First-principles data

scandium germanide (Sc11Ge10) (space group I4/mmm, No. 139) by DFT (r2SCAN) => formation enthalpy -0.89 eV per atom